DFT results

PET-MAD-S 1.6 (machine-learned potential) gives Au2GeHgTe4 (I-42m, tetragonal) a lowest optical-branch frequency at the BZ center (negative for an imaginary mode) of 10.46 cm⁻¹.
r²SCAN-L gives Al3Mo2Pt2Ti (P4mm, tetragonal) an E_f of -0.51 eV/atom.
r²SCAN with spin–orbit coupling predicts that Pd3Pb2S2 (R-3m) (remark: The undoped crystal's own electrons and holes change the coefficient by 10 μV/K or more up to 10²¹ per cm³ at 300 K, up to 10²¹ at 600 K and up to 10²¹ at 900 K, and the second set's often at heavier doping and lower temperature too. Those values, of which some even have their sign reversed, hang on the overlap, and on giving electrons and holes the same relaxation time. r2SCAN can close a real gap) has a relaxation-time-normalized electrical conductivity of the undoped crystal parallel to the a axis at room temperature of 52 ×10¹⁸ per Ω m s, a relaxation-time-normalized electrical conductivity of the undoped crystal parallel to the a axis at 600 K of 71 ×10¹⁸ per Ω m s, a relaxation-time-normalized electrical conductivity of the undoped crystal parallel to the a axis at 900 K of 89 ×10¹⁸ per Ω m s, an intrinsic c-axis conductivity per unit relaxation time (σc/τ) at room temperature of 79 ×10¹⁸ per Ω m s, an intrinsic c-axis conductivity per unit relaxation time (σc/τ) at T = 600 K of 89 ×10¹⁸ per Ω m s and an intrinsic c-axis conductivity per unit relaxation time (σc/τ) at T = 900 K of 100 ×10¹⁸ per Ω m s.
DFT (r2SCAN) predicts that the (100) surface of Nd4InTe3 (I4/mmm) has a surface energy γ of 0.52 J/m^2.